DFT results

ScAs3S6 (P21/m), (10-1)-oriented surface, As-terminated, with S and S beneath by r²SCAN+rVV10 => computed electronic band gap of the surface 0.75 eV
Sr2AcPaP4 (P2/m) by r²SCAN+rVV10 => distance to the convex hull 42 meV/atom, cohesive energy Ec 5.07 eV atom⁻¹, density 5.64 g cm⁻³, ΔEf with SOC -1.487 eV atom⁻¹
Zn2TeS (Cm), Te-on-Zn antisite, site 2a at 0.23 0 0.75 by DD-RSH-CAM => (-/2-) level relative to the valence band maximum 1.91 eV, (-/2-) level's depth below the conduction band minimum 0.63 eV
Ta3PdCu (I4mm), (103)-oriented surface, Ta-terminated, with Ta, Ta and Pd beneath by r²SCAN => vacuum work function 4.22 eV
Nb5In (Cmmm) by r²SCAN => absorptive part of the interband relative permittivity at 0.5 eV 99, absorptive part of the interband relative permittivity at 0.75 eV 68, absorptive part of the interband relative permittivity at 1 eV 49, absorptive part of the interband relative permittivity at 1.25 eV 38, absorptive part of the interband relative permittivity at 1.5 eV 34, absorptive part of the interband relative permittivity at 2 eV 28
InxGa1−xP (x = 0.4375)/AlxGa1−xAs (x = 0.3125) heterojunction, pseudomorphic on GaAs(001) by HSE06+SOC => conduction band offset of Al0.3125Ga0.6875As with respect to In0.4375Ga0.5625P 0.065 eV, valence band offset of In0.4375Ga0.5625P with respect to Al0.3125Ga0.6875As -0.302 eV, computed band gap Eg of In0.4375Ga0.5625P 1.955 eV, computed band gap Eg of Al0.3125Ga0.6875As 1.718 eV
Pd4Cu3Zn (I4/mmm) by r²SCAN (remark: metallic, and in good metals electrons carry most of the heat) => bulk-to-shear modulus ratio 2.96, longitudinal elastic wave velocity (vl) 4.84 km s⁻¹, transverse speed of sound 2.34 km s⁻¹, average speed of sound 2.63 km s⁻¹, Debye temperature θD 329 K, lower limit of lattice thermal conductivity 0.94 W/(m·K)
Sr2Ag5Zn12 (R-3m) by r²SCAN => Bader partial charge averaged over Sr sites 1.35 e, Bader partial charge averaged over Ag sites -0.36 e, Bader partial charge averaged over Zn sites -0.07 e
YZr2InN (P4/mmm) by r²SCAN => bulk modulus B0 124 GPa
InGaSSe (P3m1), +1.5% biaxial strain in the (0001) plane by MS-B86bl => computed direct band gap 0.662 eV
Ba9TeSe2 (C2/m) by GGA-PBEsol => longitudinal sound velocity vl (polycrystalline) 2.207 km s⁻¹, transverse acoustic velocity vT in polycrystalline form 1.132 km s⁻¹, Debye temperature ΘD from the average sound velocity 101.5 K
A15 trimolybdenum silicide, at 600 K by r²SCAN => Λ_median of heat-carrying phonons 44 nm, v_median of heat-carrying phonons 3.6 km s⁻¹, median lifetime of the phonons responsible for heat conduction 11 ps
magnesium selenide (MgSe) (R3m) by r²SCAN => powder d_eff 1.81 pm/V, d_max for E(2ω) ∥ E(ω) 2.35 pm/V, nonlinear optical Miller delta δM 0.053 pm/V
Y2Pt2In (P4/mbm) by PBEsol+D3(BJ)+SOC (remark: doubtful: it includes the strain energy of another functional's geometry) => enthalpy of formation -1.01 eV atom⁻¹
Pd4SnSi3 (Pm) by r²SCAN => Pd 4d PDOS at EF (states/eV/Pd atom) 0.16, Sn 5s PDOS at EF (states/eV/Sn atom) 0.062, Sn 5p PDOS at EF (states/eV/Sn atom) 0.25, Si 3p PDOS at EF (states/eV/Si atom) 0.26
Ag2CaI4 (C2/m) by r²SCAN => average distance from the I site to the atoms in its nearest-neighbour shell 3.089 angstrom
Mg2ZnSeTe2 (I-4m2) by TASK => harmonic average of the effective mass of holes over crystal directions 0.506 m_0
C19H11N3 (P-1) by r²SCAN+rVV10 shifted to the HSE06 gap => computed excess of the optical onset over the energy gap 0.04 eV, absorption threshold for vertical transitions at α = 10 μm⁻¹ 2.51 eV, direct-transition absorption coefficient α(589 nm) 0.00 per μm, photovoltaic efficiency limit of a 0.5 μm film from direct optical transitions 10.5 %
Ca3Al2Ge2 (Immm), conduction electrons by HSE06+SOC => thermoelectric power (TEP) at 600 K with doping of 1e+18 per cubic centimetre -2 μV K⁻¹, thermoelectric power (TEP) at 600 K with doping of 1e+19 per cubic centimetre -2 μV K⁻¹, thermoelectric power (TEP) at 600 K with doping of 1e+20 per cubic centimetre -1 μV K⁻¹, thermoelectric power (TEP) at 600 K with doping of 1e+21 per cubic centimetre 2 μV K⁻¹
RbSb2(PO4)(SO4)2 (P-1), holes by HSE06+SOC => max. power factor/τ (T = 300 K) 10 ×10¹⁰ W/(m K² s), max. power factor/τ (T = 600 K) 12 ×10¹⁰ W/(m K² s), max. power factor/τ (T = 900 K) 14 ×10¹⁰ W/(m K² s)
Fe15Rh (Pm-3m) by r²SCAN => rhodium site moment 0.87 μ_B
Ga3AsS3 (P63mc) by DD-RSH-CAM with spin-orbit coupling => computed difference between the lowest direct and fundamental band gaps (E_dir − Eg) in DD-RSH-CAM 0.30 eV
CaLaGaO4 (Pnma) by r²SCAN => Δa/a0 in percent at a ΔV/V0 of 1% 0.43, axial strain εb (%) at a volume strain of 1% 0.27, percent change in lattice parameter c per 1% change in volume 0.30
amorphous Hf73Al27 oxynitride with 17% N by r²SCAN+rVV10 (remark: a learned potential made the glass) => optical relative permittivity ε_opt 4.60, total static dielectric constant 19.8